Computed values

BaCaAg₂P₂ [P-3m1, trigonal] | r2SCAN | volume of the unit cell: 139.9 Å³ | number of atoms in the cell: 6
Au2MnGeS4 [I-4] | HSE06 | unit cell volume: 350.6 Å³ | number of atoms in the cell: 16
Na₃LaMn₃O₃(AsO₄)₃ [P6₃/m, hexagonal] | r2SCAN+U | unit-cell volume (50 atoms): 659.0 Å³
Ru [Im-3m] | optB88-vdW | unit-cell volume (2 atoms): 28.74 Å³
MgNi₂AuN [P4/mmm, tetragonal] | HSE06 | unit cell volume: 60.13 Å³ | number of formula units Z: 1 | volume per atom: 12.03 Å³
Hf2Nb7 [C2/m] | PET-OMat-S (machine-learned potential) | cell volume (18 atoms): 343.5 Å³
AuGaTe₂ [I-42d, tetragonal] | PET-MAD-S 1.6+D3(BJ) (machine-learned potential) | volume of the unit cell: 472.3 Å³ | number of formula units Z: 4
Zr₂PtCu [P4/mmm, tetragonal] | PBEsol | volume of the conventional unit cell: 69.92 Å³ | number of formula units Z: 1 | volume per atom: 17.48 Å³
BaMg₂Ge₂ [Fmmm, orthorhombic] | PET-OMat-S (machine-learned potential) | volume of the unit cell: 503.5 Å³ | number of atoms in the cell: 20
Li2CdCl4 [Imma] | r2SCAN | cell volume V (28 atoms): 603.1 Å³
IrCo₂ [P-3m1, trigonal] | SevenNet-l3i5 (machine-learned potential) | volume of the conventional unit cell (Z = 2): 74.28 Å³
Y₂Au₂Zn [Cmmm, orthorhombic] | HSE06 | unit cell volume: 228.3 Å³ | number of formula units Z: 2
Fe₃Co₃Ni₂ [Pmmm, orthorhombic] | PET-OMat-S (machine-learned potential) | unit cell volume: 89.40 Å³ | number of formula units Z: 1
BaCoRuSb₂ [I-4m2, tetragonal] | PBEsol | unit cell volume (10 atoms): 232.6 Å³
Mn2Pd5Si [Pbam] | MACE-MPA-0 (machine-learned potential) (remark: not the ground state) | unit cell volume (Z = 2): 236.1 Å³
Cd₇S₃Se₂Te₂ [Imm2, orthorhombic] | SevenNet-l3i5 (machine-learned potential) | volume of the unit cell: 835.7 Å³ | number of atoms in the cell: 28 | volume per atom: 29.85 Å³
B₃Al₅As₃P₅ [R3m, rhombohedral] | r2SCAN | conventional cell volume (hexagonal axes): 865.0 Å³ | number of formula units Z: 3
AuCu₅Sn₆ [R-3, rhombohedral] | r2SCAN | unit cell volume (hexagonal axes): 696.4 Å³ | number of formula units Z: 3 | volume per atom: 19.35 Å³
Ag₂CoPdF₆ [P-1, triclinic] | r2SCAN+U | conventional cell volume: 132.3 Å³ | number of formula units Z: 1 | volume per atom: 13.23 Å³
La₄Ru₃C₅ [C2/m, monoclinic] | r2SCAN | volume of the conventional unit cell: 435.8 Å³ | number of atoms in the cell: 24
Ti₂CN [R-3m, rhombohedral] | GFN1-xTB (tight binding) | unit-cell volume (hexagonal axes, 12 atoms): 114.2 Å³ | volume per atom: 9.517 Å³
Ca₄MgS₅ [R-3m, rhombohedral] | HSE06 | unit-cell volume (hexagonal axes, 30 atoms): 658.5 Å³
Ba₂RuGe₃ [P-62m, hexagonal] | r2SCAN | unit cell volume (Z = 3): 466.4 Å³
UPt₂Al₃ [P6/mmm, hexagonal] | LDA (remark: not the ground state) | unit-cell volume: 100.0 Å³ | number of atoms in the cell: 6
cubic lead zirconium oxide [Pm-3m, cubic] | r2SCAN | unit cell volume: 72.07 Å³ | number of formula units Z: 1 | volume per atom: 14.41 Å³
Al₂PSb [P3m1, trigonal] | PET-MAD-S 1.6 (machine-learned potential) | volume of the unit cell: 99.31 Å³ | number of formula units Z: 1
dibarium ferrite (Ba₂Fe₂O₅) [Imma, orthorhombic] | r2SCAN+U | cell volume V: 529.9 Å³ | number of formula units Z: 4 | volume per atom: 14.72 Å³
Na₂CaMgAs₂ [P-4m2, tetragonal] | r2SCAN | conventional cell volume: 156.8 Å³ | number of atoms in the cell: 6 | volume per atom: 26.14 Å³
LiCd₂InSe₄ [Pmn2₁, orthorhombic] | r2SCAN | volume of the conventional unit cell (16 atoms): 441.6 Å³ | volume per atom: 27.60 Å³
SrCr₂Sb₂ [P-3m1, trigonal] | LDA | conventional cell volume (5 atoms): 127.3 Å³
C₂H₂Cl₄ [P2₁/c, monoclinic] | HSE06+D3 | cell volume (Z = 2): 301.9 Å³
B2 rhodium aluminide [Pm-3m, cubic] | LDA | unit-cell volume (2 atoms): 25.64 Å³